Calculated properties

compound, symmetry, theory, remark, result
Ni6BeSi, "P4/mmm, tetragonal", DFT (r2SCAN), -, mass per unit volume 7.98 g/cc; E_hull (compound itself excluded from the hull) 42 meV per atom; cohesive energy 4.84 eV per atom; DOS(EF) 0.50 per eV per atom
Ag2AuF3, "C2/m, monoclinic", DFT (r2SCAN), -, mass per unit volume 8.48 g/cc
amorphous W69Y31 alloy, -, DFT (r2SCAN), a learned potential made the glass, mass density ρm 12.256 g/cc; mean coordination number 12.417; mean bond length 3.084 Å; ΔEf 0.451 eV per atom
MnIrO4, "Cmmm, orthorhombic", r²SCAN+U, -, mass per unit volume 8.42 g/cc; DOS(EF) 0.209 per eV per atom
NiAl2Cl8, C2/c, r²SCAN+U+rVV10, -, mass per unit volume 2.45 g/cc; E_hull (compound itself excluded from the hull) 33 meV per atom
Y2Mn2O7, "Fd-3m, cubic", r²SCAN+U, -, mass per unit volume 5.45 g/cc; E_hull (compound itself excluded from the hull) -53 meV per atom
TiNiAl4, F222, DFT (r2SCAN), -, mass per unit volume 4.014 g/cc; mean NN distance 2.635 Å; a-axis length 4.864 Å; cell parameter along the b axis 8.121 Å; unit-cell parameter c 8.986 Å; avg. 1NN shell distance (Al site) 2.802 Å
ZrSe4, "P21, monoclinic", r²SCAN+rVV10, -, mass per unit volume 5.52 g/cc; E_hull (compound itself excluded from the hull) 14 meV per atom; cohesive energy 4.34 eV per atom
a-Si₀.₆₄Al₀.₁₈Mg₀.₁₁La₀.₀₇OxNy (N/(N+O) = 0.25), -, r²SCAN+rVV10, a learned potential made the glass, mass density ρm 3.128 g/cc; Young modulus 117.411 GPa; average coordination number of the cations 4.380; mean bond length 1.851 Å; ΔEf -2.555 eV per atom
Ni2AuCuSn4, "P312, trigonal", DFT (r2SCAN), -, mass per unit volume 9.466 g/cc; mean NN distance 2.580 Å; a-axis length 7.051 Å; unit-cell parameter c 10.42 Å
Nb5TcGe4, P4/m, DFT (r2SCAN), -, mass per unit volume 8.67 g/cc; E_hull (compound itself excluded from the hull) 91 meV per atom; cohesive energy 5.80 eV per atom; DOS(EF) 0.55 per eV per atom
HgZnO2, I-42d, DFT (r2SCAN), -, mass per unit volume 8.61 g/cc
KInTe2, "I-42d, tetragonal", r²SCAN+rVV10, -, mass per unit volume 4.36 g/cc; E_hull (compound itself excluded from the hull) 76 meV per atom; cohesive energy 2.95 eV per atom
Fe6AlGe, "P4/mmm, tetragonal", DFT (r2SCAN), -, mass per unit volume 7.44 g/cc; E_hull (compound itself excluded from the hull) 5 meV per atom; cohesive energy 4.56 eV per atom; DOS(EF) 0.43 per eV per atom
MgCrSi, "P4/nmm, tetragonal", DFT (r2SCAN), -, mass per unit volume 3.48 g/cc; E_hull (compound itself excluded from the hull) 57 meV per atom; cohesive energy 3.43 eV per atom; DOS(EF) 0.45 per eV per atom
PdPt4Ni3, "I4/mmm, tetragonal", DFT (r2SCAN), -, mass per unit volume 16.14 g/cc; mean NN distance 2.630 Å; a-axis length 3.841 Å; unit-cell parameter c 14.82 Å; mean distance d_avg of the 12 nearest atoms from the Pd site 2.729 Å